When a defect pair of an Y-for-Zr substitution and a Mg-for-Hf substitution in ordered Hf0.5Zr0.5O2 in Pc, #7 (ordered alloy) is calculated with HSE06 (remark: the host may rearrange around Mg_Hf(0)), the Eb (positive means attraction) for Mg_Hf^× + Y_Zr′ → (Mg_Hf–Y_Zr)′ is 0.35 eV.
When a defect pair of a Sr-for-Zr substitution and a La-for-Zr substitution in monoclinic ZrO2 is calculated with r²SCAN (remark: the host may rearrange around La_Zr–Sr_Zr(-1); the host may rearrange around Sr_Zr(0)), the Eb (positive means attraction) for La_Zr′ + Sr_Zr^× → (La_Zr–Sr_Zr)′ is 0.76 eV.
We ran HSE06 on a defect pair of a Ti-for-Hf substitution and a S-for-O substitution in monoclinic HfO2 and found that its Eb (positive means attraction) for Fermi level in the middle of the gap is 0.76 eV, its Eb (positive means attraction) for Fermi level at the conduction band minimum is 0.64 eV and its Eb (positive means attraction) for neutral defects is 0.76 eV.
When a defect pair of a F interstitial and a F interstitial in low quartz (SiO2) is calculated with HSE06 (remark: the host may rearrange around F_i–F_i(0); F_i can rearrange into a lower defect), the Eb (positive means attraction) for F_i^× + F_i^× → (F_i–F_i)^× is 2.23 eV.
When a defect pair of a H interstitial and a Sn-for-Ga substitution in wurtzite GaN is calculated with HSE06, the Eb (positive means attraction) for Fermi level at the valence band maximum is -0.49 eV, the Eb (positive means attraction) for Fermi level in the middle of the gap is -0.49 eV, the Eb (positive means attraction) for Fermi level at the conduction band minimum is 0.98 eV and the Eb (positive means attraction) for neutral defects is 1.71 eV.
When C on Al's site next to interstitial H in α-Al2O3 in R-3c is calculated with PBE0 (remark: C_Al–H_i(-4) can rearrange into a lower defect; some electrons of C_Al–H_i(-4) may be the host's own; C_Al–H_i(-4) may not be converged; the host may rearrange around C_Al(-3)), the Eb (positive means attraction) for C_Al′′′ + H_i′ → (C_Al–H_i)′′′′ is 2.04 eV.
When a defect pair of a S-for-O substitution and a Be-for-Ga substitution in monoclinic Ga2O3 is calculated with HSE06, the Eb (positive means attraction) for Be_Ga′ + S_O^•• → (Be_Ga–S_O)^• is 1.53 eV and the Eb (positive means attraction) for Be_Ga′ + S_O^× → (Be_Ga–S_O)′ is 0.44 eV.
We ran r²SCAN on O on As's site next to O on As's site in zinc-blende GaAs in F-43m and found that its Eb (positive means attraction) for O_As^• + O_As^• → (O_As–O_As)^•• is 0.06 eV.
We ran HSE06 on a defect pair of a Sn-for-In substitution and a Hf-for-In substitution in InGaZnO4 in P2/m, #10 (ordered alloy) and found that its Eb (positive means attraction) for Hf_In^• + Sn_In^• → (Hf_In–Sn_In)^•• is -0.27 eV.
When Ga on In's site next to a vacancy of In in bixbyite In2O3 in Ia-3 is calculated with PBE0 (remark: Ga_In–v_In(+2) can rearrange into a lower defect; the host may rearrange around Ga_In–v_In(+2); v_In(+2) can rearrange into a lower defect; the host may rearrange around v_In(+2)), the Eb (positive means attraction) for Ga_In^× + Vac_In^•• → (Ga_In–Vac_In)^•• is 0.41 eV.
When a defect pair of a N-for-O substitution and a N-for-O substitution in cubic Y2O3 is calculated with r²SCAN (remark: N_O–N_O(+4) may not be converged; the host may rearrange around N_O–N_O(+4)), the Eb (positive means attraction) for N_O^•• + N_O^•• → (N_O–N_O)^•••• is 3.15 eV.